Q: What does r2SCAN meta-GGA give for La₂MnIr₃Si₄ in P4̄m2?
A: The Drude plasma energy ħΩ_p is 2.91 eV, the RMS Fermi velocity is 3.16 ×10⁵ m/s, the λ × ρ0 is 21.0 ×10⁻¹⁶ Ω m², the smallest principal plasma frequency is 1.32 eV, the largest principal value of ωp is 3.44 eV and the resistivity–mean free path product along the best axis is 15.4 ×10⁻¹⁶ Ω m².

Q: What does r2SCAN meta-GGA give for Y₆AgAl₅ in Cmmm?
A: The Drude plasma energy ħΩ_p is 2.79 eV, the RMS Fermi velocity is 3.96 ×10⁵ m/s, the λ × ρ0 is 26.4 ×10⁻¹⁶ Ω m², the smallest principal plasma frequency is 2.71 eV, the largest principal value of ωp is 2.86 eV and the resistivity–mean free path product along the best axis is 24.9 ×10⁻¹⁶ Ω m².

Q: What does r2SCAN meta-GGA give for SiB₆ in R3̄m?
A: The Drude plasma energy ħΩ_p is 3.15 eV, the RMS Fermi velocity is 4.05 ×10⁵ m/s, the λ × ρ0 is 22.3 ×10⁻¹⁶ Ω m², the smallest principal plasma frequency is 1.35 eV, the largest principal value of ωp is 3.74 eV and the resistivity–mean free path product along the best axis is 16.3 ×10⁻¹⁶ Ω m².

Q: What does r2SCAN meta-GGA give for La₂Ni₄AlP₃ in P4̄m2?
A: The Drude plasma energy ħΩ_p is 3.74 eV, the RMS Fermi velocity is 4.27 ×10⁵ m/s, the λ × ρ0 is 15.7 ×10⁻¹⁶ Ω m², the smallest principal plasma frequency is 2.93 eV, the largest principal value of ωp is 4.09 eV and the resistivity–mean free path product along the best axis is 12.8 ×10⁻¹⁶ Ω m².

Task: estimate the r2SCAN meta-GGA result for Mn₃PdPt₄ in Cmmm.
Answer: Drude plasma energy ħΩ_p 4.47 eV, RMS Fermi velocity 4.93 ×10⁵ m/s, λ × ρ0 14.0 ×10⁻¹⁶ Ω m², smallest principal plasma frequency 4.01 eV, largest principal value of ωp 4.71 eV and resistivity–mean free path product along the best axis 12.4 ×10⁻¹⁶ Ω m²

Task: estimate the r2SCAN+rVV10 result for La₄SnAsS₂ in P2/m.
Answer: Drude plasma energy ħΩ_p 3.05 eV, RMS Fermi velocity 5.67 ×10⁵ m/s, λ × ρ0 30.2 ×10⁻¹⁶ Ω m², smallest principal plasma frequency 2.99 eV, largest principal value of ωp 3.12 eV and resistivity–mean free path product along the best axis 30.0 ×10⁻¹⁶ Ω m²

Task: estimate the r2SCAN meta-GGA result for Ba₂MgIn₄Al₃ in P4̄m2.
Answer: Drude plasma energy ħΩ_p 3.49 eV, RMS Fermi velocity 7.44 ×10⁵ m/s, λ × ρ0 32.0 ×10⁻¹⁶ Ω m², smallest principal plasma frequency 1.79 eV, largest principal value of ωp 4.08 eV and resistivity–mean free path product along the best axis 24.2 ×10⁻¹⁶ Ω m²

Q: What does r2SCAN meta-GGA give for SrCuAu4Ga2 in R-3m?
A: The Drude plasma energy ħΩ_p is 5.78 eV, the RMS Fermi velocity is 8.54 ×10⁵ m/s, the λ × ρ0 is 13.1 ×10⁻¹⁶ Ω m², the smallest principal plasma frequency is 2.79 eV, the largest principal value of ωp is 6.80 eV and the resistivity–mean free path product along the best axis is 9.79 ×10⁻¹⁶ Ω m².

Task: estimate the r2SCAN meta-GGA result for Pb₂EuAtF₅ in P4/nmm.
Answer: Drude plasma energy ħΩ_p 0.65 eV, RMS Fermi velocity 1.66 ×10⁵ m/s, λ × ρ0 442 ×10⁻¹⁶ Ω m², smallest principal plasma frequency 0.62 eV, largest principal value of ωp 0.66 eV and resistivity–mean free path product along the best axis 426 ×10⁻¹⁶ Ω m²

Q: What does r2SCAN meta-GGA give for Mg12RhCu6 in Im-3?
A: The Drude plasma energy ħΩ_p is 5.23 eV, the RMS Fermi velocity is 8.44 ×10⁵ m/s and the λ × ρ0 is 15.8 ×10⁻¹⁶ Ω m².

Q: What does r2SCAN meta-GGA give for YPd₃Cu₂ in P6/mmm?
A: The Drude plasma energy ħΩ_p is 4.48 eV, the RMS Fermi velocity is 5.24 ×10⁵ m/s, the λ × ρ0 is 13.8 ×10⁻¹⁶ Ω m², the smallest principal plasma frequency is 3.99 eV, the largest principal value of ωp is 5.34 eV and the resistivity–mean free path product along the best axis is 11.0 ×10⁻¹⁶ Ω m².

Q: What does r2SCAN meta-GGA give for Fe₇Co in P2/m?
A: The Drude plasma energy ħΩ_p is 6.22 eV, the RMS Fermi velocity is 5.24 ×10⁵ m/s, the λ × ρ0 is 8.84 ×10⁻¹⁶ Ω m², the smallest principal plasma frequency is 6.16 eV, the largest principal value of ωp is 6.32 eV and the resistivity–mean free path product along the best axis is 8.33 ×10⁻¹⁶ Ω m².